Crystal  Symmetry  Case  Theory  Sommerfeld parameter γ [mJ/(mol K²)]  measured
HfSe8TiV2  #12  nanosheet, 1L  PBEsol+DMFT  46.39  -
F2RuY2  #139  -  PBEsol+DMFT  2.170  -
NiSb2Tb(100)  #129  4.3 Å slab  PBEsol+DMFT  6.564  -
NbSn  Cmcm  (010) surface, 10.2 Å film  PBEsol+DMFT  4.596  -
Nb2S8WZr  #156  -  PBEsol+DMFT  15.47  -
Sr2Ru2NiIrAs4  C222  -1.2% biaxial strain in the (010) plane  PBEsol+DMFT  16.24  -
MgMoN2  #166  lattice parameters set to MgTiN2 values  PBEsol+DMFT  3.608  -
hcp Ti  -  -1% strain applied along the [0001] axis  PBEsol+DMFT  2.586  unstrained Ti (hcp, P63/mmc): Sommerfeld coefficient 3.32 mJ/(mol K²)